DFT results

compound	space group	functional	result
SrSnN	P4/nmm	r2SCAN	number of electrons in occupied 5s states per Sn atom 1.4; DOS-weighted average of E − E_F over occupied Sn 5s states -7.41 eV; number of electrons in occupied 5p states per Sn atom 2.3; DOS-weighted average of E − E_F over occupied Sn 5p states -3.58 eV; number of electrons in occupied 2p states per N atom 4.5; DOS-weighted average of E − E_F over occupied N 2p states -2.65 eV
Zr2Ir2In	P4/mbm	r2SCAN	number of electrons in occupied 4d states per Zr atom 3.0; DOS-weighted average of E − E_F over occupied Zr 4d states -2.74 eV; number of electrons in occupied 5d states per Ir atom 8.0; DOS-weighted average of E − E_F over occupied Ir 5d states -2.86 eV; number of electrons in occupied 5s states per In atom 1.2; DOS-weighted average of E − E_F over occupied In 5s states -6.09 eV
tetragonal Ta₅FeRu₄	P4/mmm	r2SCAN	number of electrons in occupied 5d states per Ta atom 3.8; DOS-weighted average of E − E_F over occupied Ta 5d states -3.34 eV; number of electrons in occupied 3d states per Fe atom 6.8; DOS-weighted average of E − E_F over occupied Fe 3d states -2.42 eV; number of electrons in occupied 4d states per Ru atom 7.3; DOS-weighted average of E − E_F over occupied Ru 4d states -3.52 eV
LiC2O2	C2/m	r2SCAN	number of electrons in occupied 2p states per C atom 2.2; centroid of the occupied C 2p PDOS (E_VBM = 0) -6.40 eV; number of electrons in occupied 2p states per O atom 4.8; centroid of the occupied O 2p PDOS (E_VBM = 0) -4.62 eV
tetragonal La₂CoAuC	P4/mmm	r2SCAN	number of electrons in occupied 5d states per Au atom 9.6; DOS-weighted average of E − E_F over occupied Au 5d states -4.89 eV; number of electrons in occupied 2p states per C atom 3.3; DOS-weighted average of E − E_F over occupied C 2p states -2.99 eV
monoclinic C₁₂H₉EuN₂O₈	Cc	r2SCAN+rVV10	number of electrons in occupied 4f states per Eu atom 6.2; centroid of the occupied Eu 4f PDOS (E_VBM = 0) -1.38 eV; number of electrons in occupied 2p states per C atom 2.4; centroid of the occupied C 2p PDOS (E_VBM = 0) -5.51 eV; number of electrons in occupied 2p states per O atom 4.7; centroid of the occupied O 2p PDOS (E_VBM = 0) -4.03 eV
tetragonal Ca₄InBi	P4/mmm	r2SCAN	number of electrons in occupied 6p states per Bi atom 5.0; DOS-weighted average of E − E_F over occupied Bi 6p states -2.49 eV
triclinic AgMo₆Se₄S₄	P1	r2SCAN	number of electrons in occupied 4d states per Ag atom 9.8; DOS-weighted average of E − E_F over occupied Ag 4d states -3.95 eV; number of electrons in occupied 4d states per Mo atom 5.2; DOS-weighted average of E − E_F over occupied Mo 4d states -2.60 eV; number of electrons in occupied 4p states per Se atom 4.4; DOS-weighted average of E − E_F over occupied Se 4p states -3.24 eV
orthorhombic Y₂FeRh₄B₄	Fmmm	r2SCAN	number of electrons in occupied 4d states per Y atom 1.9; DOS-weighted average of E − E_F over occupied Y 4d states -3.11 eV; number of electrons in occupied 3d states per Fe atom 6.9; DOS-weighted average of E − E_F over occupied Fe 3d states -1.74 eV; number of electrons in occupied 4d states per Rh atom 8.2; DOS-weighted average of E − E_F over occupied Rh 4d states -3.57 eV
tetragonal Mg₂Cu₆P₅	I4/mmm	r2SCAN	number of electrons in occupied 3d states per Cu atom 9.7; DOS-weighted average of E − E_F over occupied Cu 3d states -3.92 eV; number of electrons in occupied 3p states per P atom 4.3; DOS-weighted average of E − E_F over occupied P 3p states -5.02 eV
orthorhombic MgSn₂O₂(PO₄)₂	Fdd2	r2SCAN	number of electrons in occupied 2p states per O atom 5.1; centroid of the occupied O 2p PDOS (E_VBM = 0) -2.49 eV
tetragonal LaIr₂SnSb	P4/nmm	r2SCAN	number of electrons in occupied 5p states per Sb atom 3.3; DOS-weighted average of E − E_F over occupied Sb 5p states -4.54 eV
triclinic C₈H₂₆Br₆O₄S₄Te	P1̄	r2SCAN+rVV10	number of electrons in occupied 4p states per Br atom 5.4; centroid of the occupied Br 4p PDOS (E_VBM = 0) -1.24 eV
tetragonal Mn₂Pd₉In	P4/mmm	r2SCAN	number of electrons in occupied 5p states per In atom 1.9; DOS-weighted average of E − E_F over occupied In 5p states -3.70 eV
monoclinic CoIr₆B₃	P2₁/m	r2SCAN	number of electrons in occupied 3d states per Co atom 7.6; DOS-weighted average of E − E_F over occupied Co 3d states -2.67 eV; number of electrons in occupied 5d states per Ir atom 7.8; DOS-weighted average of E − E_F over occupied Ir 5d states -3.98 eV; number of electrons in occupied 2p states per B atom 2.5; DOS-weighted average of E − E_F over occupied B 2p states -5.48 eV
triclinic Ni₂CuZn₉	P1̄	r2SCAN	number of electrons in occupied 3d states per Ni atom 9.1; DOS-weighted average of E − E_F over occupied Ni 3d states -1.76 eV; number of electrons in occupied 3d states per Cu atom 9.8; DOS-weighted average of E − E_F over occupied Cu 3d states -3.61 eV; number of electrons in occupied 3d states per Zn atom 10; DOS-weighted average of E − E_F over occupied Zn 3d states -7.92 eV
trigonal KPbScBr₆	P3̄1c	r2SCAN+rVV10	number of electrons in occupied 3p states per K atom 6.0; centroid of the occupied K 3p PDOS (E_VBM = 0) -12.09 eV; number of electrons in occupied 6s states per Pb atom 2.0; centroid of the occupied Pb 6s PDOS (E_VBM = 0) -6.12 eV; number of electrons in occupied 6p states per Pb atom 1.3; number of electrons in occupied 3d states per Sc atom 1.5
orthorhombic FrCoS₂	Immm	r2SCAN+rVV10	number of electrons in occupied 3d states per Co atom 7.4; DOS-weighted average of E − E_F over occupied Co 3d states -3.13 eV; number of electrons in occupied 3p states per S atom 4.8; DOS-weighted average of E − E_F over occupied S 3p states -2.92 eV
Am6TeO12	R-3	r2SCAN	number of electrons in occupied 5p states per Te atom 1.3; centroid of the occupied Te 5p PDOS (E_VBM = 0) -7.56 eV; number of electrons in occupied 2p states per O atom 4.8; centroid of the occupied O 2p PDOS (E_VBM = 0) -4.43 eV
Ba2LaPt	P4/nmm	r2SCAN	number of electrons in occupied 5p states per Ba atom 6.0; DOS-weighted average of E − E_F over occupied Ba 5p states -14.78 eV; number of electrons in occupied 5d states per La atom 2.0; DOS-weighted average of E − E_F over occupied La 5d states -2.71 eV; number of electrons in occupied 4f states per La atom 0.2; DOS-weighted average of E − E_F over occupied La 4f states -2.70 eV
monoclinic FeVCl₆	C2/c	r2SCAN+U+rVV10	number of electrons in occupied 3d states per Fe atom 5.8; centroid of the occupied Fe 3d PDOS (E_VBM = 0) -6.43 eV; number of electrons in occupied 3d states per V atom 3.4; centroid of the occupied V 3d PDOS (E_VBM = 0) -1.86 eV; number of electrons in occupied 3p states per Cl atom 5.5; centroid of the occupied Cl 3p PDOS (E_VBM = 0) -2.54 eV
MgAs2Se4	R-3m	r2SCAN+rVV10	number of electrons in occupied 4s states per As atom 2.0; centroid of the occupied As 4s PDOS (E_VBM = 0) -10.24 eV; number of electrons in occupied 4p states per As atom 2.7; number of electrons in occupied 4p states per Se atom 4.6; centroid of the occupied Se 4p PDOS (E_VBM = 0) -2.79 eV
monoclinic Rb₃K₂InCl₆	C2/m	r2SCAN+rVV10	number of electrons in occupied 4p states per Rb atom 6.0; centroid of the occupied Rb 4p PDOS (E_VBM = 0) -9.88 eV; number of electrons in occupied 3p states per K atom 6.0; centroid of the occupied K 3p PDOS (E_VBM = 0) -12.50 eV; number of electrons in occupied 5s states per In atom 1.9; centroid of the occupied In 5s PDOS (E_VBM = 0) -1.97 eV
Ba2MgAl3Ge4	P-4m2	r2SCAN	number of electrons in occupied 5p states per Ba atom 5.9; DOS-weighted average of E − E_F over occupied Ba 5p states -14.19 eV; number of electrons in occupied 3p states per Al atom 2.1; DOS-weighted average of E − E_F over occupied Al 3p states -4.45 eV; number of electrons in occupied 4s states per Ge atom 1.5; DOS-weighted average of E − E_F over occupied Ge 4s states -8.72 eV
orthorhombic La₂YAuTe₅	Cmc2₁	r2SCAN+rVV10	number of electrons in occupied 5d states per La atom 1.9; number of electrons in occupied 4f states per La atom 0.2; centroid of the occupied La 4f PDOS (E_VBM = 0) -2.08 eV; number of electrons in occupied 4d states per Y atom 2.0; number of electrons in occupied 5d states per Au atom 9.7; centroid of the occupied Au 5d PDOS (E_VBM = 0) -4.58 eV
hexagonal CaPd₂Zn₃	P6/mmm	r2SCAN	number of electrons in occupied 4d states per Pd atom 9.6; DOS-weighted average of E − E_F over occupied Pd 4d states -3.24 eV; number of electrons in occupied 3d states per Zn atom 10; DOS-weighted average of E − E_F over occupied Zn 3d states -7.56 eV
hexagonal CaYNi₈C₂	P6/mmm	r2SCAN	number of electrons in occupied 4d states per Y atom 2.2; DOS-weighted average of E − E_F over occupied Y 4d states -2.62 eV; number of electrons in occupied 3d states per Ni atom 8.8; DOS-weighted average of E − E_F over occupied Ni 3d states -2.16 eV; number of electrons in occupied 2p states per C atom 3.6; DOS-weighted average of E − E_F over occupied C 2p states -5.66 eV
hexagonal Sr₃NiIn₃Ge₂	P6̄2m	r2SCAN	number of electrons in occupied 4s states per Ge atom 1.6; DOS-weighted average of E − E_F over occupied Ge 4s states -7.88 eV; number of electrons in occupied 4p states per Ge atom 3.5; DOS-weighted average of E − E_F over occupied Ge 4p states -1.61 eV
tetragonal BaSrLa₂Ir	P4/mmm	r2SCAN	number of electrons in occupied 5p states per Ba atom 5.9; DOS-weighted average of E − E_F over occupied Ba 5p states -14.54 eV; number of electrons in occupied 5d states per La atom 2.3; DOS-weighted average of E − E_F over occupied La 5d states -1.56 eV; number of electrons in occupied 4f states per La atom 0.2; DOS-weighted average of E − E_F over occupied La 4f states -1.90 eV
monoclinic K₂Pa₂USe₆	C2/m	r2SCAN+rVV10	number of electrons in occupied 5f states per U atom 3.1; DOS-weighted average of E − E_F over occupied U 5f states -0.78 eV; number of electrons in occupied 4p states per Se atom 4.6; DOS-weighted average of E − E_F over occupied Se 4p states -3.65 eV
rhombohedral Ba₄Mn₃HfO₁₂	R3̄m	r2SCAN+U	number of electrons in occupied 2p states per O atom 5.1; centroid of the occupied O 2p PDOS (E_VBM = 0) -2.08 eV
Ba2CuAu3Al4	P-4m2	r2SCAN	number of electrons in occupied 3p states per Al atom 2.5; DOS-weighted average of E − E_F over occupied Al 3p states -2.73 eV